Sn3Pd2RhSc3 (#189)
functional: r2SCAN
DOS at EF with SOC: 0.30 per eV per atom

Ca2PdAu (P4/mmm)
functional: r2SCAN
DOS at EF with SOC: 0.44 per eV per atom

La6IrAg5 (Cmmm)
functional: r2SCAN
DOS at EF with SOC: 0.86 per eV per atom

Y5NiAu4 (P4/mmm)
functional: r2SCAN
DOS at EF with SOC: 0.55 per eV per atom

BiRh3Mg3 (#166)
functional: r2SCAN
DOS at EF with SOC: 0.47 per eV per atom

In3Au4Si (#25)
functional: r2SCAN
DOS at EF with SOC: 0.28 per eV per atom

Al9Ir3Hf2 (#63)
functional: r2SCAN
DOS at EF with SOC: 0.11 per eV per atom
cohesive energy with SOC: 5.36 eV/atom

Zn2Au2Mg2La (#166)
functional: r2SCAN
DOS at EF with SOC: 0.65 per eV per atom

BaAuInGe2 (I4mm)
functional: r2SCAN
DOS at EF with SOC: 0.32 per eV per atom

YPd9Sn2 (P4/mmm)
functional: r2SCAN
DOS at EF with SOC: 0.16 per eV per atom

SnGaMn (#139)
functional: r2SCAN
DOS at EF with SOC: 0.45 per eV per atom

La2Pt2Te (I4/mmm)
functional: r2SCAN+rVV10
DOS at EF with SOC: 0.42 per eV per atom